## RbYVCl6 in P-31c, #163
r2SCAN+U+rVV10 results
hole effective mass m_h* in the (001) plane: 50 m_0

## Rb2PbCd2Se4 in C2/m, #12
r2SCAN+rVV10 results
m_h* (∥ b): 0.57 m_0
effective hole mass along the crystallographic c axis: 0.88 m_0
m_h* normal to the bc plane: 21 m_0